Crystal	Space group	Method	Result
IrPdPt2	P4/mmm	r²SCAN	bare plasma frequency ωpl 6.73 eV; Fermi-surface rms average of vF 4.23 ×10⁵ m/s; product of electrical resistivity ρ and carrier mean free path λ 5.41 ×10⁻¹⁶ Ω m²; minimum plasma energy ħω_p 6.12 eV; ħω_p (max) 7.01 eV; ρλ product along the best axis 4.97 ×10⁻¹⁶ Ω m²
Mg2Pd5Ag	Pbam	r²SCAN	bare plasma frequency ωpl 4.75 eV; Fermi-surface rms average of vF 4.71 ×10⁵ m/s; product of electrical resistivity ρ and carrier mean free path λ 12.3 ×10⁻¹⁶ Ω m²; minimum plasma energy ħω_p 4.67 eV; ħω_p (max) 4.86 eV; ρλ product along the best axis 10.8 ×10⁻¹⁶ Ω m²
MgNi4Sn6	I-42m	r²SCAN	bare plasma frequency ωpl 3.90 eV; Fermi-surface rms average of vF 5.17 ×10⁵ m/s; product of electrical resistivity ρ and carrier mean free path λ 18.4 ×10⁻¹⁶ Ω m²; minimum plasma energy ħω_p 3.31 eV; ħω_p (max) 4.16 eV; ρλ product along the best axis 16.5 ×10⁻¹⁶ Ω m²
NdSb	Fm-3m	r2SCAN+rVV10	bare plasma frequency ωpl 2.31 eV; Fermi-surface rms average of vF 7.56 ×10⁵ m/s; product of electrical resistivity ρ and carrier mean free path λ 71.2 ×10⁻¹⁶ Ω m²
Cu2Zn6Al	C2/m	r²SCAN	bare plasma frequency ωpl 8.11 eV; Fermi-surface rms average of vF 11.1 ×10⁵ m/s; product of electrical resistivity ρ and carrier mean free path λ 8.94 ×10⁻¹⁶ Ω m²; minimum plasma energy ħω_p 7.50 eV; ħω_p (max) 9.07 eV; ρλ product along the best axis 7.37 ×10⁻¹⁶ Ω m²
Ag8InSn2	C2/m	r²SCAN	bare plasma frequency ωpl 5.30 eV; Fermi-surface rms average of vF 8.48 ×10⁵ m/s; product of electrical resistivity ρ and carrier mean free path λ 15.8 ×10⁻¹⁶ Ω m²; minimum plasma energy ħω_p 5.07 eV; ħω_p (max) 5.42 eV; ρλ product along the best axis 15.0 ×10⁻¹⁶ Ω m²
Cr(PO4)(OH)	P-1	r2SCAN+U	bare plasma frequency ωpl 0.25 eV; Fermi-surface rms average of vF 0.86 ×10⁵ m/s; product of electrical resistivity ρ and carrier mean free path λ 743 ×10⁻¹⁶ Ω m²; minimum plasma energy ħω_p 0.16 eV; ħω_p (max) 0.34 eV; ρλ product along the best axis 447 ×10⁻¹⁶ Ω m²